DFT results

- Ni3Cu [Pm-3m]: r2SCAN magnetic moment per formula unit 1.71 μB
- Ca3Al2O6 [R-3]: r2SCAN net magnetisation per formula unit 0.00 μB
- magnesium polonide (MgPo) [P6$_{3}$mc]: r2SCAN+rVV10 net magnetisation per formula unit 0.00 μB
- Pd3Ni [C2/c]: LDA (remark: another spin order may be lower) magnetic moment per formula unit 1.84 μB
- TaSiAs [P4/nmm]: r2SCAN total magnetic moment 0.00 μB per formula unit
- LaCu$_{2}$O$_{4}$ [C2/c]: r2SCAN+U (remark: the magnetic order is undecided) net moment per formula unit 1.00 μB
- Si$_{39}$C$_{41}$ [P1]: r2SCAN total spin moment 0.00 μB per formula unit
- Cu3Au-type Zr$_{3}$In: r2SCAN net magnetic moment 0.00 μB per formula unit
- NiZrF$_{6}$ [R-3]: EV93 (remark: other calculations of this phase find no net moment) magnetic moment 2.0 μB per formula unit
- Zr$_{2}$GaN [P6$_{3}$/mmc]: r2SCAN total spin moment 0.00 μB/formula unit
- MnGaN2 [Pna21]: r2SCAN magnetic moment 0.00 μB per formula unit
- MnBeZn2S4 [I-42m]: optB86b-vdW (remark: another spin order may be lower) net magnetic moment 5.00 μB per formula unit